First-principles data

| Crystal | Symmetry | Method | Result |
|---|---|---|---|
| BaBiLiSSe2 | Cmcm, no. 63 | SevenNet-l3i5+D3(BJ) (machine-learned potential) | conventional cell volume 618.3 Å³; number of formula units Z 4 |
| MgGa2 | Cmmm, no. 65 | r2SCAN | conventional cell volume (Z = 4) 216.6 Å³ |
| Bi2SeSTe | Cm, no. 8 | vdW-DF | conventional cell volume 333.5 Å³; number of formula units Z 2; volume per atom 33.35 Å³ |
| V2Ru | P-3m1, no. 164 | PET-OMat-S (machine-learned potential) | conventional cell volume (3 atoms) 40.43 Å³ |
| ZnO | P4/nmm, no. 129 | PBE+D3(BJ) | conventional cell volume 53.63 Å³; number of atoms in the cell 4 |
| ordered Al0.5In0.5Sb | F-43m, no. 216 | LDA | conventional cell volume 1962 Å³; number of atoms in the cell 64 |
| FeCo3 | P4/mmm | PBE | conventional cell volume (Z = 1) 44.81 Å³; volume per atom 11.20 Å³ |
| Mg2GeO4 | P-3m1, no. 164 | PBEsol | conventional cell volume 154.7 Å³; number of formula units Z 2 |